Computed values

Mn2CoNi intermetallic (space group P4/mmm) was studied in GGA-PBE, where its volume of the unit cell equals 48.50 Å³ and its number of atoms in the cell equals 4.

Within r²SCAN, CaSnBi2O8 (calcium tin bismuth oxide) (space group Imm2) is found to have a volume of the unit cell of 662.7 Å³, a number of formula units Z of 4 and a volume per atom of 13.81 Å³.

B3N2P (space group C2/m) was studied in rev-vdW-DF2, where its volume of the unit cell equals 264.8 Å³, its number of atoms in the cell equals 24 and its volume per atom equals 11.03 Å³.

Within r²SCAN, HfPt7 intermetallic (space group I4/mmm) is found to have a volume of the unit cell of 251.7 Å³ and a number of formula units Z of 2.

Within optB86b-vdW, TiIr7 intermetallic (space group Fm-3m) is found to have a volume of the unit cell of 459.8 Å³, a number of formula units Z of 4 and a volume per atom of 14.37 Å³.

Within r2SCAN+U, alpha-Fe2O5P is found to have a volume of the unit cell (32 atoms) of 358.4 Å³ and a volume per atom of 11.20 Å³.

WRe intermetallic (space group Cmmm) was studied in r²SCAN, where its volume of the unit cell (Z = 2) equals 61.40 Å³.

Within GGA-PBEsol, Hf5Au2B8 (space group P-3m1) is found to have a volume of the unit cell of 173.2 Å³ and a number of atoms in the cell of 15.

Within r2SCAN+U, Fe4Ta2O9 (iron tantalum oxide) (space group C2) is found to have a volume of the unit cell (60 atoms) of 678.0 Å³.

Within r²SCAN, La2Ni4SbAs3 (space group P-4m2) is found to have a volume of the unit cell of 178.3 Å³, a number of formula units Z of 1 and a volume per atom of 17.83 Å³.

Within GGA-PBEsol, Al3NPAs (space group P3m1) is found to have a volume of the unit cell of 105.4 Å³ and a number of atoms in the cell of 6.

Within r²SCAN, NaAcS2 (sodium actinium sulfide) (space group R-3m) is found to have a volume of the unit cell (hexagonal axes, 12 atoms) of 329.8 Å³ and a volume per atom of 27.48 Å³.

IrCo3Ni intermetallic (space group Cm) was studied in GAM, where its volume of the unit cell (Z = 2) equals 120.6 Å³.

LiBeN (lithium beryllium nitride) (space group I4/mcm) was studied in r²SCAN, where its volume of the unit cell (24 atoms) equals 254.4 Å³.

Cd5MgS2Se4 (space group P3m1) was studied in PET-OMat-S (machine-learned potential), where its volume of the unit cell equals 337.6 Å³ and its number of atoms in the cell equals 12.

Within r2SCAN+rVV10, K3LaU2Te6 (space group C2/m) is found to have a volume of the unit cell (Z = 2) of 898.3 Å³.

Ba (space group Im-3m) was studied in PET-OMAD-S (machine-learned potential), where its volume of the unit cell equals 116.6 Å³ and its number of atoms in the cell equals 2.

Within PET-OMat-S (machine-learned potential), BaSbO3 (space group C2/m) is found to have a volume of the unit cell of 315.0 Å³, a number of formula units Z of 4 and a volume per atom of 15.75 Å³.

Within GGA-PBEsol, Ti5MoZn4 intermetallic (space group P4/mmm) is found to have a volume of the unit cell (10 atoms) of 150.7 Å³ and a volume per atom of 15.07 Å³.

Within PET-MAD-S 1.6 (machine-learned potential), Hf3N8Si3 (space group R-3m) is found to have a volume of the unit cell (hexagonal axes, 42 atoms) of 450.8 Å³ and a volume per atom of 10.73 Å³.

Within r²SCAN, IrPSb (space group P21/c) is found to have a volume of the unit cell (12 atoms) of 223.8 Å³ and a volume per atom of 18.65 Å³.

TiIrCuAl6 intermetallic (space group P4mm) was studied in MS-PBEl, where its volume of the unit cell (Z = 1) equals 157.6 Å³.

Within PBE0-1/3, CdGeAsSb (space group Cc) is found to have a volume of the unit cell of 444.7 Å³ and a number of atoms in the cell of 16.

Within rev-vdW-DF2, MoTiS4 (molybdenum titanium sulfide) (space group P-6m2) is found to have a volume of the unit cell (Z = 1) of 110.0 Å³ and a volume per atom of 18.33 Å³.

Hf8N7 (hafnium nitride) (space group Fm-3m) was studied in r²SCAN, where its volume of the unit cell equals 739.8 Å³, its number of atoms in the cell equals 60 and its volume per atom equals 12.33 Å³.

BaLaGaO4 (barium lanthanum gallium oxide) (space group P212121) was studied in r²SCAN, where its volume of the unit cell equals 429.8 Å³, its number of formula units Z equals 4 and its volume per atom equals 15.35 Å³.

Within SOGGA11, As2Bi4SSe3 (space group Cm) is found to have a volume of the unit cell of 495.8 Å³, a number of atoms in the cell of 20 and a volume per atom of 24.79 Å³.

Ta2V3W (space group R-3m) was studied in r²SCAN, where its volume of the unit cell (hexagonal axes) equals 278.8 Å³ and its number of formula units Z equals 3.

Within r²SCAN, Sc13Mg2 intermetallic (space group P-1) is found to have a volume of the unit cell (Z = 1) of 369.8 Å³.

Within LDA, Ga3AlSb4 (gallium aluminum antimonide) (space group P3m1) is found to have a volume of the unit cell of 222.4 Å³ and a number of atoms in the cell of 8.

BGaPSb (space group P3m1) was studied in PET-MAD-S 1.6 (machine-learned potential), where its volume of the unit cell equals 76.65 Å³ and its number of atoms in the cell equals 4.

Within GGA-PBE, Be2Zn2S3Se (space group P3m1) is found to have a volume of the unit cell of 144.8 Å³ and a number of formula units Z of 1.